Calculated properties

compound  space group  functional  result
silicon monoselenide  No. 62  r2SCAN+rVV10  unit cell volume (Z = 4) 175.1 Å³; volume per atom 21.89 Å³
Al4CON2  No. 121  r²SCAN  unit cell volume 172.3 Å³; number of atoms in the cell 16
KLi2BiS4  No. 121  SevenNet-0 (machine-learned potential)  unit cell volume 408.4 Å³; number of formula units Z 2; volume per atom 25.52 Å³
CrTi2HfN4  No. 160  MACE-MPA-0 (machine-learned potential)  unit cell volume (hexagonal axes, Z = 3) 236.7 Å³
TaZrC2  I41/amd  GGA-PBEsol  unit cell volume (Z = 4) 187.6 Å³
CeYPaO6  No. 44  r²SCAN  unit cell volume 235.1 Å³; number of formula units Z 2
ordered WS0.5Se1.5  No. 156  r2SCAN+D3(BJ)  unit cell volume (6 atoms) 119.1 Å³; volume per atom 19.85 Å³
Hf2MoWO10  No. 6  MACE-MPA-0 (machine-learned potential)  unit cell volume 253.2 Å³; number of formula units Z 1; volume per atom 18.08 Å³